tetragonal VSi₂ (vanadium disilicide) [#139]; DFT (r2SCAN); zz component of the V electric-field-gradient tensor in its principal axis system: -1.84 ×10²¹ V/m²; V-site field-gradient asymmetry parameter: 0.00; absolute value of the nuclear quadrupole coupling constant of vanadium: 2.32 MHz; highest NQR transition frequency for V: 0.497 MHz; zz component of the Si electric-field-gradient tensor in its principal axis system: -0.86 ×10²¹ V/m²; Si-site field-gradient asymmetry parameter: 0.00
tetragonal TlInTeO₆ (101) surface [#113]; r2SCAN+rVV10; surface energy σ: 1.33 J/m^2
monoclinic C₅H₁₁GdO₈ [#11]; r2SCAN+rVV10 shifted to the HSE06 gap; photon energy hν at the 1 per micron onset of direct absorption: 6.95 eV; theoretical absorption threshold measured from the band-gap energy: 0.13 eV; photon energy hν at the 10 per micron onset of direct absorption: 7.63 eV; linear absorption coefficient (direct transitions, 589 nm): 0.00 per μm; ideal solar cell efficiency for a 0.5 μm thick absorber with direct absorption only: 0.0 %
orthorhombic Ca₂BN₂F [#62], electron carriers; HSE06 + spin-orbit coupling; peak relaxation-time-normalized power factor at 300 K with S at least 100 μV K⁻¹ in absolute value: 4.1 ×10¹⁰ W/(m K² s)
monoclinic MnFePt₃ [#15]; DFT (r2SCAN); theoretical E_gap: 0.00 eV
rhombohedral BiMoO₃ [#161]; r2SCAN+U; largest altermagnetic band splitting: 0.23 eV; average altermagnetic spin splitting: 0.048 eV; energy gain of the most stable altermagnetic configuration over the lowest non-altermagnetic one: 2.2 meV per magnetic atom
a-Si₀.₄₈H₀.₂₉N₀.₂₃ (density 2.464 g/cm³); r2SCAN+rVV10 (remark: a learned potential made the glass); average H Born effective charge Z*: -0.50 e; average N Born effective charge Z*: -2.92 e; average Si Born effective charge Z*: 1.71 e
cubic Lu₃GaN [#221]; SevenNet-0 (machine-learned potential) (remark: without LO-TO splitting); ω_max(Γ): 299 cm-1
triclinic C₂₄H₃₈N₄NiO₄P₂S₄ [#2]; r2SCAN+rVV10; electron band mass: 8.50 m_0
tetragonal Nb₂VO₆ [#136]; r2SCAN+U; Nb–O nearest-neighbor distance: 1.98 Å; V–O nearest-neighbor distance: 2.10 Å
Bi2OSe2 [P4/nmm], O migration by the vacancy mechanism, charge: -2, path: the easiest; HSE06 on a learned potential's paths; Em: 0.40 eV
rhombohedral CoNi₂ [#166], double counting: fixed, kelvin: 600; r2SCAN+DMFT at 600 K with a fixed double counting; magnetic-ion character at the poorer band edge in DMFT, set to 0 if gapless or if a wide band determines the gap: 0.00 %